Simulation summary

When Li2CaUCl8 (P-1) is calculated with HSE, the size of the largest magnetic moment inside any uranium atomic sphere is 1.86 Bohr magnetons.

We ran HSE on Sr6YFe(BO3)6 (R-3, rhombohedral) and found that its size of the largest magnetic moment inside any iron atomic sphere is 4.09 Bohr magnetons.

We ran HSE on CaMnF4 (I4/mcm, tetragonal) and found that its size of the largest magnetic moment inside any manganese atomic sphere is 4.30 Bohr magnetons.

We ran HSE on CsHgF6 (C2/m, monoclinic) and found that its size of the largest magnetic moment inside any mercury atomic sphere is 0.23 Bohr magnetons and its size of the largest magnetic moment inside any fluorine atomic sphere is 0.20 Bohr magnetons.

When K2CeAcO4 (P2/m) is calculated with HSE, the size of the largest magnetic moment inside any cerium atomic sphere is 0.94 Bohr magnetons.

When KSrMnO4 (P212121, orthorhombic) is calculated with HSE, the size of the largest magnetic moment inside any manganese atomic sphere is 1.55 Bohr magnetons.

We ran HSE on YMoO3 (Pnma) and found that its size of the largest magnetic moment inside any molybdenum atomic sphere is 1.62 Bohr magnetons.

We ran HSE on Sr4NbVO8 (Cmmm) and found that its size of the largest magnetic moment inside any vanadium atomic sphere is 1.47 Bohr magnetons.

We ran HSE on NaTl2TiBr6 (P-1) and found that its size of the largest magnetic moment inside any titanium atomic sphere is 0.86 Bohr magnetons.

We ran HSE on NaSrZn2F8 (I-4, tetragonal) and found that its size of the largest magnetic moment inside any zinc atomic sphere is 0.15 Bohr magnetons and its size of the largest magnetic moment inside any fluorine atomic sphere is 0.12 Bohr magnetons.

When CaVSi2O6 (C2/c, monoclinic) is calculated with HSE, the size of the largest magnetic moment inside any vanadium atomic sphere is 2.23 Bohr magnetons.

When Ce5PaN6 (C2/m, monoclinic) is calculated with HSE, the size of the largest magnetic moment inside any cerium atomic sphere is 0.90 Bohr magnetons.